At the DFT-r2SCAN level, Ga₅CuLa (P4/mmm, no. 123) shows a nearest neighbours (Cu–Ga) of 2.57 Å, a nearest neighbours (Ga–Ga) of 2.62 Å and a nearest neighbours (La–Ga) of 3.10 Å.